Calculated properties

| compound | symmetry | theory | result |
|---|---|---|---|
| NbYO4 | P2/c | MACE-MPA-0 (machine-learned potential) | conventional cell volume (12 atoms) 152.8 Å³ |
| PtCo3GeSi3 | R3 | HSE06 | conventional cell volume (hexagonal axes, Z = 3) 280.5 Å³; volume per atom 11.69 Å³ |